{"compound": "YPtSn", "space_group": "P-62m", "method": "r2SCAN meta-GGA", "pressure coefficient of the highest-frequency mode [cm-1/GPa]": 2.7, "Grüneisen parameter of the highest-frequency mode": 1.71, "smallest Gruneisen parameter of phonon modes at 50 cm-1 and above": 1.6, "elastic bulk modulus [GPa]": 119}
{"compound": "Ag₃F₄", "space_group": "P6₃/m, hexagonal", "method": "r2SCAN meta-GGA", "pressure coefficient of the highest-frequency mode [cm-1/GPa]": 7.9, "Grüneisen parameter of the highest-frequency mode": 1.64, "smallest Gruneisen parameter of phonon modes at 50 cm-1 and above": -2.3, "elastic bulk modulus [GPa]": 66}
{"compound": "Sc4Bi3Te", "space_group": "Cmmm", "method": "r2SCAN+rVV10", "pressure coefficient of the highest-frequency mode [cm-1/GPa]": 4.7, "Grüneisen parameter of the highest-frequency mode": 1.37, "smallest Gruneisen parameter of phonon modes at 50 cm-1 and above": -0.5, "elastic bulk modulus [GPa]": 67}
{"compound": "ScIrO₄", "space_group": "P2₁/c, monoclinic", "method": "r2SCAN meta-GGA", "pressure coefficient of the highest-frequency mode [cm-1/GPa]": 6.2, "Grüneisen parameter of the highest-frequency mode": 1.68, "smallest Gruneisen parameter of phonon modes at 50 cm-1 and above": -4.7, "elastic bulk modulus [GPa]": 192}
{"compound": "InAlSb₂", "space_group": "I4̄2d, tetragonal", "method": "r2SCAN+rVV10", "pressure coefficient of the highest-frequency mode [cm-1/GPa]": 8.3, "Grüneisen parameter of the highest-frequency mode": 1.36, "smallest Gruneisen parameter of phonon modes at 50 cm-1 and above": -0.6, "elastic bulk modulus [GPa]": 52}
{"compound": "HfS₃", "space_group": "P2₁/m, monoclinic", "method": "r2SCAN+rVV10", "pressure coefficient of the highest-frequency mode [cm-1/GPa]": -0.3, "Grüneisen parameter of the highest-frequency mode": -0.02, "smallest Gruneisen parameter of phonon modes at 50 cm-1 and above": -0.05, "elastic bulk modulus [GPa]": 40}
{"compound": "Ti₄GeSi₇", "space_group": "I2₁2₁2₁, orthorhombic", "method": "r2SCAN meta-GGA", "pressure coefficient of the highest-frequency mode [cm-1/GPa]": 4.7, "Grüneisen parameter of the highest-frequency mode": 1.56, "smallest Gruneisen parameter of phonon modes at 50 cm-1 and above": 1.0, "elastic bulk modulus [GPa]": 143}
{"compound": "CaTeO₄", "space_group": "Pbcn, orthorhombic", "method": "r2SCAN meta-GGA", "pressure coefficient of the highest-frequency mode [cm-1/GPa]": 5.5, "Grüneisen parameter of the highest-frequency mode": 0.63, "smallest Gruneisen parameter of phonon modes at 50 cm-1 and above": -1.2, "elastic bulk modulus [GPa]": 92}